Simulation summary

When FeNi$_3$S$_4$ [P$\bar{4}$3m] is calculated with DFT-r2SCAN (remark: doubtful), the net moment per formula unit is 0.22 μB. We ran r2SCAN+U on Ca$_6$Ti$_6$GeF$_{40}$ [P$\bar{1}$] and found that its net moment per formula unit is 0.00 μB. When AgCd2As6 [I212121] is calculated with DFT-r2SCAN, the net moment per formula unit is 0.00 μB. When BaLaScHfO$_6$ [R3] is calculated with DFT-HSE06, the net moment per formula unit is 0.00 μB. We ran r2SCAN+rVV10 on HgSn(BO3)2 [R-3] and found that its net moment per formula unit is 0.00 μB. We ran DFT-r2SCAN on Ti$_2$Ta$_5$Ga$_3$C$_4$ [P6$_3$/mmc] and found that its net moment per formula unit is 0.00 μB. When Mn$_2$Ni$_4$InSn [R$\bar{3}$m] is calculated with DFT-PBE, the net moment per formula unit is 8.38 μB. We ran DFT-r2SCAN on Cs4MgBi2 [R-3m] and found that its net moment per formula unit is 0.00 μB. We ran DFT-r2SCAN on eta-carbide-type Ti$_4$Ni$_2$O and found that its net moment per formula unit is 3.10 μB. When MnNi2Ga [Fm-3m] is calculated with HSE12s, the net moment per formula unit is 6.0 μB. We ran DFT-r2SCAN on OsRhAl$_2$ [I4/mmm] and found that its net moment per formula unit is 0.00 μB. When LiC [Immm] is calculated with DFT-PBE, the net moment per formula unit is 0.00 μB. We ran DFT-r2SCAN on Rh$_5$Ga$_6$ [Immm] and found that its net moment per formula unit is 0.00 μB. When Bi(IO$_3$)$_2$Cl [P3] is calculated with DFT-r2SCAN, the net moment per formula unit is 0.00 μB. We ran DFT-PBEsol on FeRh7 [I4/mmm] (remark: another spin order may be lower) and found that its net moment per formula unit is 2.82 μB. We ran DFT-r2SCAN on Cd$_2$OTe [I$\bar{4}$2d] and found that its net moment per formula unit is 0.00 μB. When Cr3SnN [Pm-3m] is calculated with DFT-PBEsol, the net moment per formula unit is 0.00 μB. We ran LAK on TiMnO$_3$ [R3c] and found that its net moment per formula unit is 0.00 μB. We ran r2SCAN+rVV10 on Cs3SbO4 [Pnma] and found that its net moment per formula unit is 0.00 μB. We ran DFT-r2SCAN on AgSeF$_6$ [P312] and found that its net moment per formula unit is 0.00 μB. When Zn$_2$CrMn$_2$O$_8$ [Pmn2$_1$] is calculated with DFT-r2SCAN (remark: another spin order may be lower), the net moment per formula unit is 8.00 μB. When Li3CeBi2 [P-3m1, #164] is calculated with DFT-PBEsol (remark: other calculations of this phase find no net moment), the net moment per formula unit is 1.00 μB. When (NO2)AsF6 [P-1] is calculated with r2SCAN+rVV10, the net moment per formula unit is 0.00 μB. We ran PBEsol+SOC on TiCr$_2$AlC$_2$ [P6$_3$/mmc] (remark: other calculations of this phase find no net moment) and found that its net moment per formula unit is 1.42 μB.